HSE06+SOC gives electrons in Rb3Au7 [Cmmm] a highest power factor over relaxation time (300 K) of 0.048 ×10¹⁰ W/(m K² s), a highest power factor over relaxation time (600 K) of 0.12 ×10¹⁰ W/(m K² s) and a highest power factor over relaxation time (900 K) of 0.052 ×10¹⁰ W/(m K² s).